monoclinic Ge3As6S [C2/m] by r2SCAN+rVV10 → theoretical smallest valence-to-conduction band separation at the same k-point 0.57 eV
Cu6VWSe8 [F-43m] by r2SCAN shifted to the HSE06 gap → long-wavelength refractive index 2.87, electronic part of the relative permittivity (εel) 8.23, n(589 nm) 2.58, photon energy at which the direct absorption coefficient reaches 1 μm⁻¹ 1.39 eV, theoretical onset energy in excess of the band gap Eg 0.13 eV, photon energy at which the direct absorption coefficient reaches 10 μm⁻¹ 1.40 eV
yttrium oxide (110) covered by Hf5Si3 (10-10) by r2SCAN+rVV10 with HSE06 band edges (remark: this method failed a lab check: a barrier's change between two metals on one substrate) → electron injection barrier 0.74 eV, hole injection barrier 4.94 eV
double perovskite Ba2ScNbO6, under 16 GPa by r²SCAN → wavenumber of the lowest-lying optical phonon at the Brillouin zone centre (negative if imaginary) 92.88 cm^-1